First-principles data

Within r²SCAN+rVV10, non-crystalline Nb26.8Si2O71.1 (remark: a learned potential made the glass) is found to have a specific heat capacity in the harmonic approximation at 100 K of 0.205 J/(g K), a specific heat capacity in the harmonic approximation at 150 K of 0.308 J/(g K), a specific heat capacity in the harmonic approximation at 200 K of 0.388 J/(g K), a specific heat capacity in the harmonic approximation at 250 K of 0.448 J/(g K), a specific heat capacity in the harmonic approximation at 300 K of 0.494 J/(g K) and a specific heat capacity in the harmonic approximation at 400 K of 0.555 J/(g K).

Within r²SCAN+rVV10, the (010) facet of CdMgTe2 in No. 38 (terminated by a half layer of CdTe, with MgTe beneath) is found to have an energy of the lowest unoccupied surface state below the CBM of 0.11 eV and a direction-averaged surface stress (tensile positive) of 0.1 N/m.

Within DFT-r2SCAN, InNi4Yb7Ge12 in No. 83 is found to have an absorption cross section per unit volume of a small sphere in water from 400 to 700 nm of 13 μm²/μm³ and an absorption cross section per unit volume of a small sphere in water from 700 to 1350 nm of 5.4 μm²/μm³.

Within r²SCAN with HSE06 band edges, Ni on Ta's site in SnTa2O6 in C2/c is found to have a N_unpaired (q = -2) of 3 and a N_unpaired (q = -3) of 2.

MnK3Rb3Br8 in No. 166 was studied in r²SCAN+U+rVV10, where its energy above the convex hull equals 34 meV/atom and its crystallographic density D_x equals 3.09 g cm⁻³.

AlFeTeO6 in No. 163 (evaluated at temperature T = 300 K) was studied in r²SCAN+U, where its median mean free path of heat-carrying phonons equals 42 nm, its thermal-conductivity-weighted median phonon group velocity equals 4.0 km/s and its median phonon scattering time for heat-carrying modes equals 10 ps.

V16Bi3O32 in No. 1 was studied in r²SCAN+U, where its average Bader charge of Bi equals 1.57 e, its average Bader charge of V equals 2.11 e and its average Bader charge of O equals -1.20 e.

CeMgP2O8 in No. 119 was studied in r²SCAN+rVV10, where its shear modulus equals 54 GPa and its modulus of elasticity equals 143 GPa.